Formula, Symmetry, Case, Theory, Remark, Formation energy with the Fermi level at midgap [eV]
Ge3O4, #135, "O vacancy, Wyckoff position 8g (0.33, 0.83, 0.25), chemical potential limit giving the lowest defect formation energy", r²SCAN with HSE06 band edges, further charges may be stable, 1.75
YMo2SbO9, #15, "Sb-on-Y antisite, 4e site at (0, 0.67, 0.25), most favorable growth conditions for the defect", r²SCAN with HSE06 band edges, further charges may be stable, 0.74
Ba2MgGe2O7, P-421m, "N on O's site, site 2c at 0 0.5 0.84, in the growth that favours it most", r²SCAN with HSE06 band edges, -, 2.59
ordered Mg0.75Hg0.25S, #31, "S vacancy, 4b position, fractional coordinates 0.24, 0.34, 0.13, optimal growth conditions for forming the defect", r²SCAN with HSE06 band edges, further charges may be stable, 2.35
WMoSe2S2, #187, "S vacancy, defect formation energy minimized over growth conditions", r²SCAN+rVV10 with HSE06 band edges, further charges may be stable, 2.27
2H-indium(III) arsenide, -, "Zr at the In position, defect formation energy minimized over growth conditions", r²SCAN+rVV10 with HSE06 band edges, -, 1.41
TlTaS3, Pnma, "N on S's site, site 4c at 0.48 0.25 0.1, in the growth that favours it most", r²SCAN with HSE06 band edges, further charges may be stable, 1.71
Ag2BeSiS4, #82, "interstitial H atom, defect formation energy minimized over growth conditions", r²SCAN with HSE06 band edges, -, 1.99
Ag3SbSe2S2, #5, "Sr at the Ag position, Wyckoff position 2a at (0, 0, 0), chemical potentials most favourable to the defect", r²SCAN+rVV10 with HSE06 band edges, further charges may be stable, 1.13
gamma-Si3N4, Fd-3m, "S on N's site, in the growth that favours it most", r²SCAN with HSE06 band edges, -, 3.45
NbSbO4, Pna21, "interstitial Sb, in the growth that favours it most", r²SCAN with HSE06 band edges, further charges may be stable, 1.69
YAgSe2, #19, "N at the Se position, Wyckoff position 4a at (0.23, 0.99, 0.53), chemical potentials most favourable to the defect", r²SCAN with HSE06 band edges, -, 2.04
TiSnO3, #11, "interstitial H atom, defect formation energy minimized over growth conditions", r²SCAN+rVV10 with HSE06 band edges, further charges may be stable, 1.07
rutile stannic oxide, -, "Mo at the Sn position, defect formation energy minimized over growth conditions", r²SCAN with HSE06 band edges, further charges may be stable, -0.94
Hg2P2Se6, #15, "O at the Se position, Wyckoff site 8f, x = 0.21, y = 0.11, z = 0.16, optimal growth conditions for forming this defect", r²SCAN+rVV10 with HSE06 band edges, -, 0.70
BaAgSF, #129, "interstitial H atom, defect formation energy minimized over growth conditions", r²SCAN with HSE06 band edges, further charges may be stable, 1.66
Ba2MgB6O12, #148, "N at the O position, Wyckoff site 18f, x = 0.05, y = 0.22, z = 0.41, optimal growth conditions for forming this defect", r²SCAN with HSE06 band edges, -, 1.63
3C-silicon carbide, -, "Mn at the Si position, defect formation energy minimized over growth conditions", r²SCAN with HSE06 band edges, -, 2.08
ullmannite-type BiIrSe, -, "N at the Se position, defect formation energy minimized over growth conditions", r²SCAN with HSE06 band edges, -, 4.17
wadeite (K2ZrSi3O9), -, "Ba at the K position, defect formation energy minimized over growth conditions", r²SCAN with HSE06 band edges, further charges may be stable, -0.97
SrYF5, #15, "Sr-on-Y antisite, defect formation energy minimized over growth conditions", r²SCAN with HSE06 band edges, further charges may be stable, -1.00
BaLa2In2O7, #136, "Ba vacancy, defect formation energy minimized over growth conditions", r²SCAN with HSE06 band edges, -, 1.06
MgHg2CdTe4, #121, "N at the Te position, defect formation energy minimized over growth conditions", r²SCAN+rVV10 with HSE06 band edges, further charges may be stable, 3.44
Cu2BeSiTe4, #121, "Sm at the Cu position, defect formation energy minimized over growth conditions", r²SCAN+rVV10 with HSE06 band edges, further charges may be stable, 3.25